DFT results

K2CaCdSb2 (P-4m2, no. 115), under uniaxial strain of +1.2% in the [100] direction | HSE06 | softest optical mode frequency at q = 0 (negative if unstable): 71.49 1/cm
Mo2Pb3Sb (Fmm2, no. 42) | HSE06 | softest optical mode frequency at q = 0 (negative if unstable): 72.12 1/cm
Ba2MnO3 (Immm) | HSEsol | softest optical mode frequency at q = 0 (negative if unstable): 97.19 1/cm
Ba3SrNb2O9 (P-3m1), -4.5% biaxial strain in the (10-10) plane, other dimensions held | SevenNet-0 (machine-learned potential) | softest optical mode frequency at q = 0 (negative if unstable): -127.1 1/cm
Ca2HfSnO6 (C2/m, no. 12), fixed Sr2HfSnO6 cell | r²SCAN | softest optical mode frequency at q = 0 (negative if unstable): 61.29 1/cm | mean high-frequency relative permittivity: 3.973 | directionally averaged long-wavelength refractive index: 1.993
MgVPd2 (P4/mmm, no. 123) | PET-OMAD-S (machine-learned potential) | softest optical mode frequency at q = 0 (negative if unstable): 111.8 1/cm
CsHgAlP2 (C2/m, no. 12) | PBEsol | softest optical mode frequency at q = 0 (negative if unstable): 19.90 1/cm
MgHfPd2 (Fm-3m, no. 225) | SevenNet-0 (machine-learned potential) | softest optical mode frequency at q = 0 (negative if unstable): 58.27 1/cm
In3N2As (P3m1, no. 156) | PBEsol | softest optical mode frequency at q = 0 (negative if unstable): 23.08 1/cm
NaYRuH6 (F-43m, no. 216), biaxial ε∥ = -1.6%, (111) plane | r²SCAN | softest optical mode frequency at q = 0 (negative if unstable): 168.9 1/cm | mean high-frequency relative permittivity: 4.941 | directionally averaged long-wavelength refractive index: 2.223 | birefringence (ne − no): -0.003
r-boron nitride, under uniaxial strain of +2% in the [11-20] direction | rev-vdW-DF2 | softest optical mode frequency at q = 0 (negative if unstable): 742.8 1/cm | mean phonon thermal conductivity κph at a temperature of 300 K: 328.4 W m-1 K-1 | lattice contribution to the thermal conductivity normal to the c axis at 300 K: 487.5 W m-1 K-1 | average κL at 300 K (isotopically pure): 380.4 W m-1 K-1; vs lab value: unstrained BN (adamantine): thermal conductivity = 760 W/(m K) (single crystal, 298 K); unstrained BN (phase not stated): thermal conductivity = 390 W/(m K) (polycrystal, in the basal plane, 300 K, pyrolytic, 4.4% porosity)
LaMnAs (P4/nmm) | rVV10 | softest optical mode frequency at q = 0 (negative if unstable): 85.20 1/cm
PtNiO4 (P2/m, no. 10) | r2SCAN+D3(BJ) | softest optical mode frequency at q = 0 (negative if unstable): 199.0 1/cm
YHg2Al2 (I4/mmm, no. 139) | GAM | softest optical mode frequency at q = 0 (negative if unstable): 52.10 1/cm